PBEsol with the coupling to phonons gives tetragonal PtSrGe₂As [I4mm] an electronic specific heat coefficient γ of 3.18 mJ/(mol K²).
PBEsol with the coupling to phonons predicts that cubic Hg₃Li [Pm3̄m] has an electronic specific heat coefficient γ of 5.69 mJ/(mol K²).
PBEsol with the coupling to phonons gives tetragonal GaZr [I4₁/amd] an electronic specific heat coefficient γ of 3.12 mJ/(mol K²).
PBEsol with the coupling to phonons predicts that rhombohedral Be₄CuPt [R3m] has an electronic specific heat coefficient γ of 7.57 mJ/(mol K²).
PBEsol with the coupling to phonons gives Ni3Sn-type Al₃La an electronic specific heat coefficient γ of 4.61 mJ/(mol K²).
PBEsol with the coupling to phonons predicts that C14 Laves phase BaNa₂ [P6₃/mmc] has an electronic specific heat coefficient γ of 5.13 mJ/(mol K²).
PBEsol with the coupling to phonons gives hexagonal Al₆Rh₄La [P6̄m2] an electronic specific heat coefficient γ of 16.03 mJ/(mol K²).
PBEsol with the coupling to phonons predicts that monoclinic BeCu₂Li₃ [C2/m] has an electronic specific heat coefficient γ of 6.82 mJ/(mol K²).
PBEsol with the coupling to phonons predicts that tetragonal Ru₂SrSi₂ [I4/mmm] has an electronic specific heat coefficient γ of 5.73 mJ/(mol K²).
PBEsol with the coupling to phonons predicts that hexagonal ZrP [P63/mmc] has an electronic specific heat coefficient γ of 1.73 mJ/(mol K²).
PBEsol with the coupling to phonons predicts that tetragonal GaNi₅P [P4/mmm] has an electronic specific heat coefficient γ of 2.62 mJ/(mol K²).
PBEsol with the coupling to phonons gives CsCl-type InPd an electronic specific heat coefficient γ of 2.45 mJ/(mol K²).